DFT results

Pt2Ga (space group Pmma) / r2SCAN meta-GGA / stiffness matrix element C11 297 GPa / stiffness matrix element C12 172 GPa / stiffness matrix element C13 145 GPa / stiffness matrix element C22 303 GPa / stiffness matrix element C23 175 GPa / stiffness matrix element C33 319 GPa
monoclinic Na2S3 (space group C2/c, #15) / r2SCAN meta-GGA / average net Bader charge per Na atom 0.87 e / average net Bader charge per S atom -0.58 e
delafossite YCuO2 (space group R-3m), Ti substituting for Y, 1 in 7 / r2SCAN+D3(BJ) (remark: doubtful: the run may have ended in a false, metastable or unconverged electronic or spin state) / substitutional energy 2.6 eV
orthorhombic IrNi3Y4 (space group Pmm2, #25) / r2SCAN meta-GGA / volume-specific absorption cross-section σ_abs/V of a small sphere in H₂O (400–700 nm) 16 μm²/μm³ / volume-specific absorption cross-section σ_abs/V of a small sphere in H₂O (700–1350 nm) 4.4 μm²/μm³
tetragonal BeCu2SiTe4 (space group I-42m, #121) / r2SCAN+rVV10 shifted to the HSE06 gap / calculated absorption onset energy minus bandgap 0.33 eV / absorption threshold for vertical transitions at α = 10 μm⁻¹ 1.74 eV / absorption coefficient at 589 nm from direct transitions 10 per μm / ideal solar cell efficiency for a 0.5 μm thick absorber with direct absorption only 20.5 %
orthorhombic ClI3K4 (space group Cmmm, #65) / r2SCAN+rVV10 / convex hull distance ΔE_hull 22 meV atom⁻¹ / atomization energy per atom 2.99 eV atom⁻¹ / ρ 2.99 g/cm³ / formation energy E_f calculated with spin–orbit coupling (SOC) -1.809 eV atom⁻¹
double perovskite IrLa2NaO6 / r2SCAN meta-GGA / stiffness matrix element C44 62.2 GPa / stiffness matrix element C55 43.2 GPa / stiffness matrix element C66 66.4 GPa / stiffness matrix element C15 6.7 GPa / stiffness matrix element C25 -8.6 GPa / stiffness matrix element C35 8.7 GPa
orthorhombic Cu2O (space group Imma, #74) / GW (G₀W₀@HSE06) / Z(VBM) 0.71 / QP renormalization factor Z_CBM 0.81